Simulation summary

Calculations on NbNiCuAl (space group I-4m2) with GGA-PBEsol yield a cell volume V of 106.9 Å³, a number of atoms in the cell of 8 and a volume per atom of 13.37 Å³.
With r²SCAN, we obtain for CaRh (space group Cmcm) a cell volume V of 191.9 Å³, a number of atoms in the cell of 8 and a volume per atom of 23.99 Å³.
Calculations on V3AlN2 (space group P63/mmc) with r2SCAN+rVV10 yield a cell volume V (12 atoms) of 126.7 Å³.
Calculations on CaMgCu2P2 (space group P-3m1) with optPBE-vdW yield a cell volume V (Z = 1) of 102.8 Å³.
With MACE-MPA-0 (machine-learned potential), we obtain for Y2O2Cl5 (space group Cmmm) a cell volume V of 481.1 Å³ and a number of formula units Z of 2.
With r2SCAN+rVV10, we obtain for BaPb2Sn3Se6 (space group C2/m) a cell volume V of 705.1 Å³ and a number of atoms in the cell of 24.
With r2SCAN+U+rVV10, we obtain for Mn2GeSi4O12 (space group P1) a cell volume V of 225.3 Å³, a number of atoms in the cell of 19 and a volume per atom of 11.86 Å³.
Calculations on AlInO2 (space group I4mm) with WC yield a cell volume V of 120.0 Å³ and a number of formula units Z of 2.
Calculations on CoTi2O5 (space group Cmcm) with r2SCAN+rVV10 yield a cell volume V (Z = 4) of 360.6 Å³ and a volume per atom of 11.27 Å³.
Calculations on Ba2ZrPbO6 (space group P4/mmm) with MACE-MPA-0 (machine-learned potential) yield a cell volume V (10 atoms) of 159.1 Å³.
Calculations on Sn6SiO8 (space group F-43m) with r²SCAN yield a cell volume V of 1111 Å³ and a number of formula units Z of 4.
With r²SCAN, we obtain for Mg2Hg (space group Pmma) a cell volume V of 251.9 Å³ and a number of formula units Z of 4.
With r2SCAN+rVV10, we obtain for Ba2Zn2P3 (space group C2/m) a cell volume V (28 atoms) of 677.3 Å³.
With MACE-MPA-0 (machine-learned potential), we obtain for SrTcO3 (space group C2/m) a cell volume V (20 atoms) of 315.7 Å³.
With r²SCAN, we obtain for SrHgSn (space group P63mc) a cell volume V of 175.7 Å³, a number of atoms in the cell of 6 and a volume per atom of 29.29 Å³.
With GGA-PBEsol, we obtain for Li2CO3 (space group P63/mmc) a cell volume V of 113.7 Å³ and a number of atoms in the cell of 12.
With rev-vdW-DF2, we obtain for tin(II) oxide (space group Cmce) a cell volume V of 290.2 Å³, a number of formula units Z of 8 and a volume per atom of 18.14 Å³.
Calculations on CuMn2Te4 (space group Fd-3m) with r²SCAN yield a cell volume V (56 atoms) of 1444 Å³.
With PET-MAD-S 1.6 (machine-learned potential), we obtain for Sc2GaAl2N5 (space group F222) a cell volume V (40 atoms) of 484.8 Å³ and a volume per atom of 12.12 Å³.
With GGA-PBEsol, we obtain for GeSi3 (space group R3m) a cell volume V (hexagonal axes, 12 atoms) of 247.6 Å³.
With r²SCAN, we obtain for Cd6SeS2Te3 (space group P31m) a cell volume V of 368.5 Å³, a number of formula units Z of 1 and a volume per atom of 30.71 Å³.
Calculations on Cu (space group Fm-3m) with r²SCAN yield a cell volume V (4 atoms) of 45.95 Å³.
With HSE06+D3(BJ), we obtain for ZrTi2SSe5 (space group Cm) a cell volume V of 380.7 Å³ and a number of atoms in the cell of 18.
With GGA-PBEsol, we obtain for Ga2NAs (space group P3m1) a cell volume V of 132.9 Å³, a number of atoms in the cell of 8 and a volume per atom of 16.61 Å³.
With BEEF-vdW, we obtain for VNb (space group Pmm2) a cell volume V of 127.4 Å³ and a number of atoms in the cell of 8.
Calculations on L21 Co2HfAl with r²SCAN yield a cell volume V of 219.2 Å³, a number of formula units Z of 4 and a volume per atom of 13.70 Å³.
Calculations on SnI2 (space group R-3m) with rVV10 yield a cell volume V (hexagonal axes) of 374.8 Å³, a number of formula units Z of 3 and a volume per atom of 41.65 Å³.
With PET-OMat-S (machine-learned potential), we obtain for BaPb2S3 (space group Immm) a cell volume V (Z = 2) of 351.4 Å³ and a volume per atom of 29.28 Å³.
With r²SCAN, we obtain for Zr2O (space group Imma) a cell volume V of 192.6 Å³ and a number of formula units Z of 4.
With GGA-PBEsol, we obtain for Cd5BeSe6 (space group P-3m1) a cell volume V (12 atoms) of 250.9 Å³.
With GGA-PBEsol, we obtain for Sb3InO4Se2 (space group Amm2) a cell volume V of 331.3 Å³, a number of atoms in the cell of 20 and a volume per atom of 16.56 Å³.
With r²SCAN, we obtain for BeSe (space group P63/mmc) a cell volume V of 59.36 Å³ and a number of formula units Z of 2.